Simulation summary

compound & space group & functional & bare conduction-electron plasma energy E$_p$ [eV] & minimum principal-axis bare plasma energy ħω_p,min [eV] & lowest bulk plasmon energy [eV] & plasmonic figure of merit −ε′/ε″ at 633 nm & solar absorptance α$_s$ (opaque) [%] & luminous transmittance of a 10 nm thick film [%] \\
\hline
PtSn4 & P4/nbm & r²SCAN & 5.05 & 4.92 & 14.27 & 0.46 & 29 & 13 \\